DFT results

Task: estimate the DFT (r2SCAN) result for tetragonal VNi3Se4 in #111 ((001) plane strained biaxially by +1%).
Answer: out-of-plane strain normal to (001) -0.625 %

Task: estimate the MS-PBEl result for cubic Rh3Bi2S2 in #199.
Answer: near-Fermi-level density of states (DOS, window half-width ≈ 0.4 eV) 0.490 states/eV per atom

Q: What does HISS give for the (1 1 0) surface plane of tetragonal Zr4CrZn3 in #123 (4.6 Å thick film)?
A: The theoretical electronic band gap is 0.0 eV.

Q: What does DFT (r2SCAN) give for LaIrCu4 in Cmmm?
A: The elastic tensor component C11 is 190 GPa, the elastic tensor component C12 is 111 GPa, the elastic tensor component C13 is 83.6 GPa, the elastic tensor component C22 is 209 GPa, the elastic tensor component C23 is 100 GPa and the elastic tensor component C33 is 250 GPa.

Q: What does hybrid DFT (HSE06) give for tetragonal SrTiPt2Sn in #119?
A: The c33 is 163.8 GPa, the c44 is 22.72 GPa, the VRH Poisson's ratio is 0.393, the longitudinal wave velocity of the polycrystalline aggregate is 3.810 km/s, the v_t (polycrystal) is 1.598 km/s and the Θ_D (elastic) is 193.7 K.

Q: What does DFT (r2SCAN) give for tetragonal Ca6AgGa in #139?
A: The elastic tensor component C11 is 44.2 GPa, the elastic tensor component C12 is 15.7 GPa, the elastic tensor component C13 is 17.6 GPa, the elastic tensor component C33 is 35.6 GPa, the elastic tensor component C44 is 18.8 GPa and the elastic tensor component C66 is 18.6 GPa.

Task: estimate the DFT (LDA) result for monoclinic C5H8F4N2O in #15 (under 1 GPa).
Answer: theoretical lowest direct bandgap 4.024 eV

Q: What does DFT (r2SCAN) give for a chemically disordered alloy of Cd0.733Mg0.267CN2 in #166?
A: The energy of mixing is 5.8 meV per atom, the symmetric Margules parameter W is 0.118 eV per shared site, the crystal density is 4.26 g/cm^3 and the volume in excess of the Vegard's law prediction is 0.1 %.

Task: estimate the r2SCAN+rVV10 result for GaS2 in P-1.
Answer: ratio of bulk modulus to shear modulus 1.63, longitudinal sound velocity v_L 3.74 km/s, transverse wave speed c_T 2.17 km/s, mean sound speed 2.41 km/s, Debye temperature 255 K and minimum phonon thermal conductivity 0.57 W/mK

Q: What does DFT (r2SCAN) give for tetragonal MgZr2Ni9 in #123?
A: The product of resistivity and electron mean free path along the least favourable axis is 36.8 ×10⁻¹⁶ Ω m² and the degree of spin polarization of the current is 7 %.

Q: What does r2SCAN+rVV10 give for monoclinic Sn2O4Se in #14?
A: The crystal density is 6.64 g/cm^3, the E_compound − E_competing phases is 91 meV per atom and the E_coh is 4.59 eV atom⁻¹.

Q: What does DFT (r2SCAN) give for cubic USi3 in #221?
A: The lattice parameter along the a axis is 4.007 angstrom, the crystal density is 8.318 g/cm^3, the average nearest-neighbor distance is 2.833 angstrom, the minimum first-shell distance around U is 2.833 angstrom and the maximum distance from U to its first-shell neighbors is 2.833 angstrom.
Experimentally, it has a = 4.035 Å (Cu3Au type) and a density of 8.15 g/cm³ (cubic, theoretical density).